Calculated properties

Bi<sub>2</sub>O<sub>2</sub>S (space group Pnnm, no. 58), pressurized to 1.5 GPa by r²SCAN (remark: doubtful: the cell's symmetry or starting geometry may have kept it from a lower structure) → V/N 17 Å³/atom
Al<sub>6</sub>RhCo<sub>2</sub>Ru<sub>3</sub> (space group Cmmm, no. 65) by r²SCAN → V/N 13 Å³/atom